DFT results

| Crystal | Space group | System | Functional | Remark | Result | measured |
|---|---|---|---|---|---|---|
| FeB-type GeZr | - | - | OFR2 | - | N(E) within ~0.2 eV of E$_{F}$ 0.241 states/eV per atom | - |
| Al$_{5}$In$_{3}$O$_{12}$ | Ia$\bar{3}$d | - | r²SCAN | - | mean onsite force constant of the indium atoms 204 N/m; mean onsite force constant of the aluminum atoms 402 N/m; mean onsite force constant of the oxygen atoms 259 N/m | - |
| La$_{2}$MgS$_{2}$Si$_{2}$ | R$\bar{3}$m | - | GGA-PBEsol | - | E$_{form}$ -1.3 eV per atom | - |
| amorphous Si60Ba40 oxide | - | - | r²SCAN+rVV10 | a learned potential made the glass; this method failed its lab check; its conductivities tend to be low | Allen-Feldman thermal conductivity at 100 K 0.310 W m-1 K-1; Allen-Feldman thermal conductivity at 150 K 0.389 W m-1 K-1; Allen-Feldman thermal conductivity at 200 K 0.443 W m-1 K-1; Allen-Feldman thermal conductivity at 250 K 0.483 W m-1 K-1; Allen-Feldman thermal conductivity at 400 K 0.556 W m-1 K-1; Allen-Feldman thermal conductivity at 500 K 0.583 W m-1 K-1 | - |
| AlPd$_{2}$ | Pnma | substitutional antimony impurity at the palladium site (Sb$_{\mathrm{Pd}}$) (site 2 of 2), 1 of 16 replaced | r²SCAN | - | unit-cell parameter a 5.490 Å; cell length b 4.080 Å; cell parameter along the c axis 7.898 Å; average distance from the dopant site to its 13 nearest neighbors 2.870 Å; relative change in volume per atom 2.843 % | - |
| CoIrLa$_{8}$Ni$_{2}$ | P2/m | - | r²SCAN | - | L* 76; colour parameter a* 2; b* (CIELAB color) 2; chroma in the CIE L*a*b* colour space 3 | - |
| AuBr$_{3}$Fr | I4/mmm | - | HSE06 | - | calculated band gap 0.8 eV | - |
| C$_{2}$CuN$_{7}$Sr$_{6}$ | P2$_{1}$/c | - | r²SCAN with spin–orbit coupling | The undoped crystal's own electrons and holes change the coefficient by 10 μV/K or more up to 10¹⁸ per cm³ at 900 K, and the second set's often at heavier doping and lower temperature too. Those values hang on the gap, and on giving electrons and holes the same relaxation time. r2SCAN usually makes a gap too narrow. HSE06 gives these bands a gap of 2.31 eV; The holes are so heavy that they may hop rather than move in bands, which the calculation assumes | S (undoped, 900 K) -790 μV K⁻¹ | - |
| RbF·2H$_{2}$O | Pmc2$_{1}$ | - | HSE06 | - | calculated band gap 7.1 eV | - |
| NiPt$_{6}$Ti | P4/mmm | - | r²SCAN | - | maximum ρλ over the transport axes 11.5 ×10⁻¹⁶ Ω m² | - |
| AlAs$_{4}$Sn$_{2}$Zn | I$\bar{4}$2m | - | r²SCAN+rVV10 | - | hyperbolic spectral bandwidth Δ(ħω) 0.00 eV; average interband ε₂ between 800 and 2500 nm 5.7 | - |
| Cl$_{6}$CsUV | P312 | - | r²SCAN+U+rVV10 | - | first-neighbor distance r(V–Cl) 2.51 Å; first-neighbor distance r(U–Cl) 2.76 Å; first-neighbor distance r(Cs–Cl) 3.43 Å | - |
| cubic F$_{2}$Sr | Fm$\bar{3}$m | - | LAK | - | polycrystalline Young's modulus E 99.9 GPa; Poisson's ratio (polycrystalline average) 0.289; elastic stiffness constant C$_{11}$ 132 GPa; elastic stiffness constant C$_{12}$ 52.2 GPa; elastic stiffness constant C$_{13}$ 52.2 GPa | Young's modulus = 89.1 GPa (300 K, Hill average of single-crystal elastic constants), Poisson's ratio = 0.289 (fluorite, 300 K, Hill average of single-crystal constants, ultrasonic pulse), C11 = 123.5 GPa (fluorite, single crystal, 300 K, ultrasonic), C12 = 43.1 GPa (CaF2 type, single crystal, 298 K) |
| AuLa$_{5}$Pt$_{4}$ | Immm | - | r²SCAN | - | absorptive part of the interband relative permittivity at 0.5 eV 9.0; absorptive part of the interband relative permittivity at 0.75 eV 6.1; absorptive part of the interband relative permittivity at 1 eV 14; absorptive part of the interband relative permittivity at 1.25 eV 26; absorptive part of the interband relative permittivity at 1.5 eV 36; absorptive part of the interband relative permittivity at 2 eV 16 | - |
| O$_{2}$TeY$_{2}$ | I4/mmm | - | HSE06 | - | atomic volume 19 Å³ per atom | - |
| Al$_{7}$Au$_{2}$Sr$_{3}$ | R$\bar{3}$m | - | optB88-vdW | doubtful: it includes the strain energy of another functional's geometry | E$_{form}$ -0.5 eV per atom | - |